According to SevenNet-0 (machine-learned potential), ZnBi$_2$TiO$_6$ in P4mm has a unit-cell volume of 141.0 Å³ and a number of atoms in the cell of 10. According to r2SCAN, Sr$_3$CaPt$_2$Pd in R3m has a unit-cell volume (hexagonal axes, 21 atoms) of 572.8 Å³.